Compound & Space group & Functional & Cell volume V (Z = 2) [Å³] & Volume per atom [Å³] \\
\hline
CuCo$_4$ & I4/m, tetragonal & DFT-PBEsol & 105.5 & 10.55 \\